ordered PbGe0.75Sn0.25 [Cmm2] was studied in r2SCAN, where its d_max from Sn to its first coordination shell equals 2.898 Å.